Simulation summary

## chalcopyrite CuGaTe₂
mBJ results
theoretical minimum direct band gap: 1.131 eV
experiment: band gap = 1.23 eV (chalcopyrite)

## GaAs, -2% isotropic strain within the (001) plane
GW (G₀W₀@PBE) results
theoretical minimum direct band gap: 1.448 eV
experiment: unstrained GaAs (F-43m): band gap = 1.5 eV (300 K)

## Tl2CdCl4 in I4/mmm, on the lattice of Cs2CdCl4
HSE06@PBE results
theoretical minimum direct band gap: 4.468 eV

## CdPbSe2 in P-4m2
PBE0@PBE results
theoretical minimum direct band gap: 2.326 eV